First-principles data

tetragonal BaSrIrO4 [I4mm] | r2SCAN meta-GGA | energy above hull: 59 meV/atom | cohesive energy: 5.33 eV/atom | states at Fermi level: 0.31 per eV per atom | unenhanced Sommerfeld coefficient: 5.18 mJ/(mol K²) | density: 7.82 g/cm³ | formation energy with spin-orbit coupling: -2.166 eV/atom
monoclinic Ca8Rh2Zn [Cm] | r2SCAN meta-GGA | energy above hull: 68 meV/atom | cohesive energy: 2.85 eV/atom | states at Fermi level: 0.57 per eV per atom | unenhanced Sommerfeld coefficient: 14.7 mJ/(mol K²) | density: 2.95 g/cm³
BaMn2Ga9 [P6/mmm] | r2SCAN meta-GGA | energy above hull: 86 meV/atom | cohesive energy: 3.06 eV/atom | states at Fermi level: 0.42 per eV per atom | unenhanced Sommerfeld coefficient: 11.9 mJ/(mol K²) | density: 6.44 g/cm³
tetragonal AcAgOS [P4/nmm], element: Ag | r²SCAN, harmonic | ratio of the lowest phonon gap's upper edge to its lower (1 if there is no gap) by r2SCAN: 1.12 | zero-point energy by r2SCAN: 34.0 meV per atom | vibrational entropy at 298 K by r2SCAN: 143.2 J/(mol K) | mean frequency of Ag's vibrations by r2SCAN: 70 cm⁻¹ | mean force constant of Ag by r2SCAN: 39 N/m | root-mean-square displacement of Ag along one axis at 0 K by r2SCAN: 0.0517 Å